At the r2SCAN+rVV10 level, C16H14N2S3 (space group No. 2) shows a formation energy from the elements of 0.04 eV atom⁻¹.
According to vdW-DF, Hf2CN4 (space group No. 164) has a formation energy from the elements of -1.35 eV atom⁻¹.
According to r2SCAN, Zn2AgRu (space group No. 123) has a formation energy from the elements of -0.06 eV atom⁻¹.
According to MACE-MPA-0 (machine-learned potential), CsO4Cl (space group No. 137) has a formation energy from the elements of -0.85 eV atom⁻¹. Measurements on CsO4Cl (Pnma) find a formation enthalpy of -443.1 kJ/mol, or -0.7654 eV/atom (298 K).
According to r2SCAN, Ta19O20 (space group Cmmm) has a formation energy from the elements of -2.22 eV atom⁻¹.
At the PET-MAD-S 1.6 (machine-learned potential) level, Ga5P2Sb3 (space group No. 119) shows a formation energy from the elements of -0.28 eV atom⁻¹.
According to PBEsol, Li2SnO3 (space group Cmmm) has a formation energy from the elements of -1.94 eV atom⁻¹.
According to r2SCAN+rVV10, C4H5AgN2 (space group No. 14) has a formation energy from the elements of -0.01 eV atom⁻¹.
According to r2SCAN, Th3Mn2N6 (space group No. 139) has a formation energy from the elements of -1.48 eV atom⁻¹.
At the r2SCAN level, RhMn2Cr (space group No. 123) shows a formation energy from the elements of -0.33 eV atom⁻¹.
At the r2SCAN+U level, Mn8Sr13O30 (space group No. 2) shows a formation energy from the elements of -2.59 eV atom⁻¹.
At the PET-OMat-S (machine-learned potential) level, CaNaClBr2 (space group No. 63) shows a formation energy from the elements of -2.09 eV atom⁻¹.